DFT results

PBEsol run on MgF2 in Pbcn finished: total energy with respect to the rutile-type structure = 7.35 meV atom⁻¹